Simulation summary

orthorhombic NiGe in Pnma, No. 62, -3% (001) biaxial strain, out-of-plane dimension fixed by DFT (LDA) -> electronic DOS in a window of about ±0.2 eV centered on the Fermi energy 0.321 states/eV per atom
ScSe in P63/mmc, on the lattice of ScTe by OFR2 -> electronic DOS in a window of about ±0.2 eV centered on the Fermi energy 0.833 states/eV per atom, mean carrier speed at the Fermi energy 2.966 10⁵ m/s
(100)-oriented MgPt5Al2 surface in I4/mmm, No. 139, 4.0 Å thick layer by HSE12 -> electronic DOS in a window of about ±0.2 eV centered on the Fermi energy 0.297 states/eV per atom
MoNi3 in R-3m, No. 166, keeping the MoPd3 lattice by DFT-HSE06 -> electronic DOS in a window of about ±0.2 eV centered on the Fermi energy 0.679 states/eV per atom, spin polarization near the Fermi level -14.96 %, largest single-site spin moment (m_max) 0.999 Bohr magnetons
CdRhF6 in R-3, No. 148 by DFT-PBEsol -> electronic DOS in a window of about ±0.2 eV centered on the Fermi energy 0.844 states/eV per atom, spin polarization near the Fermi level -97.02 %, largest single-site spin moment (m_max) 0.580 Bohr magnetons
Nb2Mn in P-3m1 by SCAN+rVV10 -> electronic DOS in a window of about ±0.2 eV centered on the Fermi energy 0.729 states/eV per atom
(110)-oriented ScRhCoIn surface in F-43m, No. 216, 11.0 Å thick layer by DFT-PBEsol (remark: doubtful) -> electronic DOS in a window of about ±0.2 eV centered on the Fermi energy 0.625 states/eV per atom
Mg5Sb in Cmmm, No. 65 by DFT (LDA) -> electronic DOS in a window of about ±0.2 eV centered on the Fermi energy 0.404 states/eV per atom